DFT results

AgCo2Se4 (silver cobalt selenide) (Fd-3m) / DFT-r2SCAN / unscreened free-electron (Drude) plasma energy: 2.65 eV / lowest bulk plasmon energy: 4.94 eV / spectral width of the transmission window above the plasmon: 0.00 eV / solar energy absorption of an opaque layer: 55 % / luminous transmittance T_lum for a 10 nm thin film: 30 % / mean imaginary part of the interband dielectric function from 800 to 2500 nm: 18
ordered Cd0.5Zn0.5Se (Pmn21), interstitial cadmium / r²SCAN+rVV10 with HSE06 band edges (remark: further charges may be stable) / unpaired-spin count for q = +2: 0.00 / unpaired-spin count for q = +1: 1 / unpaired-spin count for q = 0: 0.00